Computed values

Ge1 Mn5 Si2 (Amm2); r2SCAN+DMFT at 600 K with a fixed double counting; daylight transmittance of a metal's 10 nm film by DMFT: 31 %; paramagnet's gap in DMFT's optics: 0.0 eV; weight of the conductivity under 0.5 eV by DMFT, as a share of the bands': 101 %; absorption coefficient at 5000 nm by DMFT: 24.6 per μm; reflectance at 5000 nm by DMFT: 82 %; solar absorptance of a flat surface by DMFT: 48 %
Al1 Fe6 Ga2 (C2/m); r2SCAN+DMFT at 600 K with a fixed double counting; daylight transmittance of a metal's 10 nm film by DMFT: 25 %; paramagnet's gap in DMFT's optics: 0.0 eV; weight of the conductivity under 0.5 eV by DMFT, as a share of the bands': 82 %; absorption coefficient at 5000 nm by DMFT: 26.6 per μm; reflectance at 5000 nm by DMFT: 83 %; solar absorptance of a flat surface by DMFT: 41.3 %